Calculated properties

## LaNi2 [I41/amd]
DFT-r2SCAN results
shear modulus: 22.3 GPa
Young's modulus: 61.9 GPa
Poisson's ratio ν: 0.39
mass per unit volume: 7.46 g/cc
B: 90.3 GPa
universal anisotropy index A^U: 0.26

## amorphous As31Si11Se31S27
r2SCAN+rVV10 results
remark: a learned potential made the glass; this method failed its lab check; its conductivities tend to be low
κAF(300 K): 0.144 W/(m K)
300 K thermal diffusivity: 0.108 mm²/s

## AlCdGd₃S₇ [P6₃, hexagonal]
DFT-r2SCAN results
energy above hull (E_hull): 46 meV/atom
atomization energy per atom: 4.96 eV atom⁻¹
mass per unit volume: 5.32 g/cc

## B20 AlPt
DFT-PBEsol results
lowest zone-centre optic mode frequency (negative when imaginary): 98.61 cm-1

## InBa₂N [Cmcm, orthorhombic]
r2SCAN+rVV10 results
R(450 nm): 42 %
R(550 nm): 44 %
R(633 nm): 43 %
R(650 nm): 42 %

## Cu2HgTiS4 [I-42m]
DFT (LDA) results
calculated lowest direct bandgap: 0.504 eV

## IrPdF₆ [P3̄1c, trigonal]
r2SCAN shifted to the HSE06 gap results
calculated absorption edge offset above Eg: 0.08 eV
E_onset (direct absorption, α = 10/μm): 2.36 eV
direct optical absorption coefficient α at λ = 589 nm: 1.9 per μm
theoretical maximum power conversion efficiency of a 0.5 μm thick solar cell from direct absorption: 17.4 %

## ZnSnO3, sheet, two layers, parallel, O over Zn
MACE-MPA-0+D3(BJ) (machine-learned potential) results
interlayer binding energy Eb of the two sheets: 0.473 J m-2

## PtFeTi₂Sb₂ [I4̄2d, tetragonal], V_Pt, Δμ at the growth limit of lowest defect ΔHf
r2SCAN with HSE06 band edges results
remark: further charges may be stable
defect formation energy E^f for a mid-gap Fermi level: 1.07 eV

## Sn₄Pd₃Ca₂ [Cmce, orthorhombic]
DFT-r2SCAN results
real permittivity ε′ at 633 nm: -8.7
ε2 at 633 nm: 14

## Sr2Pd4GeBi3 [P-4m2], neutral Pd-on-Bi antisite (5-fold site), 30-atom cell, from the pure elements
DFT-HSE06 results
remark: doubtful: it includes the strain energy of another functional's geometry
E_f: 1.64 eV

## ordered YSb₀.₅As₀.₅ [P6₃/mmc, hexagonal]
r2SCAN+rVV10 results
shear modulus: 48.1 GPa
Young's modulus: 119 GPa
Poisson's ratio ν: 0.23
mass per unit volume: 5.71 g/cc
B: 73.7 GPa
universal anisotropy index A^U: 0.29